## Co9Zr2Y in No. 160
r2SCAN results
site moments (Y): -0.26 μB